crystal & symmetry & functional & result \\
\hline
In3AlAs4 & Amm2 & AM05 & unit-cell volume (16 atoms) 431.0 Å³ \\
Ag2CuSn & Pmmm & r2SCAN & unit cell volume (4 atoms) 69.26 Å³ \\